| crystal | symmetry | theory | calculated band gap [eV] |
|---|---|---|---|
| CaBeC | Pnma | DD-RSH-CAM | 1.6 |